Calculated properties

According to r2SCAN, Cu6PdZn2 [#71] has a distance between nearest copper atoms of 2.51 angstrom, a minimum Cu–Zn interatomic distance of 2.57 angstrom and a minimum Pd–Cu interatomic distance of 2.60 angstrom.
At the DD-RSH-CAM level, O vacancy in Sr6CaZr(BO3)6 [R-3] (site 18f at 0.01 0.26 0.19) shows a transition level ε(+2/0) measured from the VBM of 5.52 eV, a transition level ε(+2/0) measured down from the CBM of 2.76 eV, a transition level ε(0/-1) measured from the VBM of 6.98 eV and a transition level ε(0/-1) measured down from the CBM of 1.30 eV.
According to HSE06, IrLiS2 [#166] has a density of 6.826 g/cm3, an average nearest-neighbor distance of 2.459 angstrom, a lattice parameter along the a axis of 3.589 angstrom, a cell length c of 17.23 angstrom and an average nearest-neighbor distance at the 6-coordinate Ir site of 2.388 angstrom.
According to r2SCAN, GeMg2SiSr2 [#187] has a n(Ge 4s) per atom summed over filled states of 1.7, a DOS-weighted average of E − E_VBM over occupied Ge 4s states of -8.15 eV, a n(Ge 4p) per atom summed over filled states of 4.5, a DOS-weighted average of E − E_VBM over occupied Ge 4p states of -1.74 eV, a n(Si 3p) per atom summed over filled states of 4.4 and a DOS-weighted average of E − E_VBM over occupied Si 3p states of -1.76 eV.